K3ScNb2O8 (space group P-3m1, #164) by DFT-PBEsol → relative permittivity εr (electronic contribution, averaged over directions) 3.488, n∞ (orientational average) 1.868, linear birefringence (e-ray index minus o-ray index) 0.024
LiCa2NSe (space group P4/mmm, #123) by r2SCAN+D3(BJ)-ATM (remark: doubtful) → relative permittivity εr (electronic contribution, averaged over directions) 5.822, n∞ (orientational average) 2.413
SrMgO2 (space group P4/nmm, #129) by AK13 → relative permittivity εr (electronic contribution, averaged over directions) 3.182, n∞ (orientational average) 1.784, linear birefringence (e-ray index minus o-ray index) 0.058
KNaZnTe2 (space group I-4m2) by DFT-PBEsol (remark: doubtful) → relative permittivity εr (electronic contribution, averaged over directions) 6.857, n∞ (orientational average) 2.619
ordered RbAuSe0.5Te0.25S0.25 (space group Imm2, #44), at 2 GPa by DFT-PBEsol → relative permittivity εr (electronic contribution, averaged over directions) 5.616, n∞ (orientational average) 2.370
cubic boron monophosphide by BLYP → relative permittivity εr (electronic contribution, averaged over directions) 8.811, n∞ (orientational average) 2.968, linear birefringence (e-ray index minus o-ray index) 0.000 [experiment: electronic permittivity 8.2 (zinc-blende), refractive index 3]
strontium titanium oxide (space group P21/m, #11), +3% uniaxial strain along [001], other dimensions held by r2SCAN+D3(BJ)-ATM → relative permittivity εr (electronic contribution, averaged over directions) 3.311, n∞ (orientational average) 1.820 [experiment: unstrained SrTiO3 (Pm-3m): refractive index 2.49; unstrained SrTiO3 (perovskite, Pm-3m): electronic permittivity 5.2]
ZrRhBi (space group F-43m, #216), +2% biaxial strain in the (001) plane, other dimensions held by DFT-PBEsol (remark: doubtful) → relative permittivity εr (electronic contribution, averaged over directions) 19.86, n∞ (orientational average) 4.456
Ca3MgF8 (space group Immm, #71), on the lattice of MgCd3F8 by DFT-r2SCAN → relative permittivity εr (electronic contribution, averaged over directions) 2.037, n∞ (orientational average) 1.427
ordered Mg0.25Zn0.75GeO3 (space group C2, #5) by DFT-PBEsol → relative permittivity εr (electronic contribution, averaged over directions) 3.986, n∞ (orientational average) 1.997
Sc4GeO8 (space group C2/m, #12) by DFT-PBEsol → relative permittivity εr (electronic contribution, averaged over directions) 4.442, n∞ (orientational average) 2.108
indium orthovanadate (space group I41/amd, #141) by DFT-PBEsol → relative permittivity εr (electronic contribution, averaged over directions) 4.879, n∞ (orientational average) 2.209, linear birefringence (e-ray index minus o-ray index) 0.141